Computed values

Calculations on Mg2B (P-3m1) with r2SCAN yield a unit cell volume of 94.98 Å³ and a number of formula units Z of 2. Calculations on zinc-blende SnGe with rev-vdW-DF2 yield a unit cell volume of 237.8 Å³, a number of atoms in the cell of 8 and a volume per atom of 29.72 Å³. With HSE06+D3, we obtain for HfBr2 (R3m) a unit cell volume (hexagonal axes) of 206.2 Å³, a number of atoms in the cell of 9 and a volume per atom of 22.91 Å³. Calculations on TaZrGe2 (P4/mmm) with PBE yield a unit cell volume (Z = 1) of 77.22 Å³. With MACE-MPA-0 (machine-learned potential), we obtain for wurtzite InP (P63mc) a unit cell volume (Z = 2) of 106.7 Å³ and a volume per atom of 26.68 Å³. With r²SCAN+rVV10, we obtain for TiCe2Rb2S6 (C2/m) a unit cell volume of 634.0 Å³ and a number of atoms in the cell of 22. Calculations on V2TiMoO8 (Cmm2) with PBEsol yield a unit cell volume of 244.5 Å³ and a number of atoms in the cell of 24. Calculations on PdRuLa2 (Fm-3m) with r2SCAN yield a unit cell volume of 374.5 Å³ and a number of formula units Z of 4. Calculations on Si7C4Ge3 (R3m) with PET-MAD-S 1.6 (machine-learned potential) yield a unit cell volume (hexagonal axes, 42 atoms) of 596.7 Å³. Calculations on InSb3N2As2 (P3m1) with r2SCAN yield a unit cell volume (Z = 1) of 215.4 Å³. Calculations on Ni5Fe (Cmmm) with MEAM (force field) yield a unit cell volume of 133.6 Å³, a number of atoms in the cell of 12 and a volume per atom of 11.14 Å³. With r2SCAN, we obtain for Ga2Au5Ca (Immm) a unit cell volume of 315.5 Å³, a number of atoms in the cell of 16 and a volume per atom of 19.72 Å³. Calculations on SnSi7 (P-4m2) with PBEsol yield a unit cell volume of 172.8 Å³ and a number of formula units Z of 1. With PBEsol, we obtain for Na4OCl2 (I4/mmm) a unit cell volume (Z = 2) of 277.1 Å³. With BKS (force field), we obtain for stishovite (SiO2) (P42/mnm) a unit cell volume (Z = 2) of 45.75 Å³. Calculations on B3PS2 (R3m) with r²SCAN+rVV10 yield a unit cell volume (hexagonal axes, Z = 3) of 234.5 Å³ and a volume per atom of 13.03 Å³.